Calculations on L1₂-ordered AgPd3 with r2SCAN meta-GGA yield a calculated energy band gap of 0.0 eV.